Computed values

1. NaAgTa2N4 (space group P1), at 8 GPa: r2SCAN maximum distance from Na to its first-shell neighbors 2.327 Å, volumetric strain -6.787 %